Crystal & Space group & Method & Result \\
\hline
TiTaAgC & R3m & TM & unit cell volume (hexagonal axes) 172.1 Å³; number of atoms in the cell 12 \\
CuCNSe & #186 & MACE-MPA-0 (machine-learned potential) & cell volume V (Z = 2) 158.5 Å³ \\
CoPd3Si4 & P4mm & PBEsol & unit cell volume 106.8 Å³; number of formula units Z 1 \\
V2CAs MAX phase & - & r²SCAN & unit cell volume 94.41 Å³; number of atoms in the cell 8 \\
CuNi2Fe & #160 & PBEsol & unit cell volume (hexagonal axes) 129.2 Å³; number of atoms in the cell 12 \\
W4TiC5 & #166 & r²SCAN & volume of the conventional unit cell (hexagonal axes, Z = 6) 621.6 Å³; volume per atom 10.36 Å³ \\
NiZrHf & #127 & PBE & unit cell volume 218.8 Å³; number of formula units Z 4 \\
Ti3ZrSe8 & #164 & r²SCAN+D3(BJ) & cell volume V (12 atoms) 272.6 Å³ \\